[DFT-PBEsol] SnGeSi2N4 (space group I-4): unit cell volume (16 atoms) = 200.8 Å³, volume per atom = 12.55 Å³